ReCs$_2$F$_6$ (space group P-3m1, no. 164); TASK (remark: other calculations of this phase find no net moment); net magnetic moment: 3.00 μB per formula unit
Pt3InAs (space group P-6m2); r2SCAN+rVV10; net magnetic moment: 0.00 μB per formula unit